{"compound": "SrNi2Si2", "space_group": "I4/mmm", "method": "DFT-r2SCAN", "unit-cell volume [Å³]": 167.4, "number of atoms in the cell": 10}
{"compound": "P", "space_group": "Cmce", "method": "optB86b-vdW", "unit-cell volume (8 atoms) [Å³]": 152.0}
{"compound": "InGeTe3", "space_group": "No. 162", "method": "HSE06+D3(BJ)", "unit-cell volume (10 atoms) [Å³]": 296.6}
{"compound": "NiRuSi2", "space_group": "No. 4", "method": "DFT-PBEsol", "unit-cell volume [Å³]": 95.68, "number of formula units Z": 2, "volume per atom [Å³]": 11.96}
{"compound": "Be2Ir4GaAl", "space_group": "R-3m", "method": "DFT-PBEsol", "unit-cell volume (hexagonal axes, 24 atoms) [Å³]": 294.0}
{"compound": "YTe2", "space_group": "No. 12", "method": "PET-MAD-S 1.6 (machine-learned potential)", "unit-cell volume [Å³]": 373.3, "number of atoms in the cell": 12, "volume per atom [Å³]": 31.11}
{"compound": "Hf2BiNaO6", "space_group": "No. 123", "method": "DFT-r2SCAN", "unit-cell volume (Z = 1) [Å³]": 134.7}
{"compound": "ordered NiGe0.25Si1.75", "space_group": "No. 215", "method": "DFT-PBEsol", "unit-cell volume (12 atoms) [Å³]": 159.7}
{"compound": "CdZnO2", "space_group": "P1", "method": "PET-MAD-S 1.6+D3(BJ) (machine-learned potential)", "unit-cell volume [Å³]": 109.6, "number of formula units Z": 2}
{"compound": "ordered W0.5Mo0.5O3", "space_group": "No. 11", "method": "r²SCAN+D4", "unit-cell volume [Å³]": 218.6, "number of atoms in the cell": 16}
{"compound": "InHgCuTe3", "space_group": "No. 8", "method": "r²SCAN+rVV10", "unit-cell volume (Z = 2) [Å³]": 376.4, "volume per atom [Å³]": 31.37}
{"compound": "barium digermanide", "space_group": "No. 186", "method": "DFT-r2SCAN", "unit-cell volume (12 atoms) [Å³]": 368.5, "volume per atom [Å³]": 30.71}
{"compound": "YSBr", "space_group": "No. 59", "method": "r²SCAN+rVV10", "unit-cell volume (6 atoms) [Å³]": 174.4}
{"compound": "BiSrK", "space_group": "No. 194", "method": "DFT-r2SCAN", "unit-cell volume [Å³]": 222.9, "number of formula units Z": 2}
{"compound": "Zn2CaGe2", "space_group": "No. 129", "method": "DFT-PBEsol", "unit-cell volume [Å³]": 188.1, "number of atoms in the cell": 10}
{"compound": "NbTaO5", "space_group": "No. 25", "method": "DFT-PBEsol", "unit-cell volume [Å³]": 193.7, "number of atoms in the cell": 14}
{"compound": "Au5Pd12Mn", "space_group": "No. 12", "method": "DFT-r2SCAN", "unit-cell volume (Z = 2) [Å³]": 562.3}
{"compound": "Ga2Ni4AgCo", "space_group": "No. 139", "method": "DFT-PBEsol", "unit-cell volume [Å³]": 190.0, "number of formula units Z": 2}
{"compound": "W5Ta4", "space_group": "I4/mmm", "method": "DFT-r2SCAN", "unit-cell volume (Z = 2) [Å³]": 301.5}
{"compound": "Rh2BaSiS6", "space_group": "No. 1", "method": "DFT-r2SCAN", "unit-cell volume [Å³]": 877.2, "number of atoms in the cell": 40, "volume per atom [Å³]": 21.93}
{"compound": "GaSr2Si", "space_group": "No. 5", "method": "DFT-PBEsol", "unit-cell volume (8 atoms) [Å³]": 227.6}
{"compound": "Cu2CsP", "space_group": "No. 166", "method": "DFT-HSE06", "unit-cell volume (hexagonal axes, Z = 6) [Å³]": 704.2}
{"compound": "Lu2Ni2Bi", "space_group": "Cmmm", "method": "DFT-r2SCAN", "unit-cell volume (Z = 2) [Å³]": 198.9}
{"compound": "δ-Ti3Hg", "space_group": "Pm-3m", "method": "DFT-r2SCAN", "unit-cell volume [Å³]": 72.00, "number of formula units Z": 1, "volume per atom [Å³]": 18.00}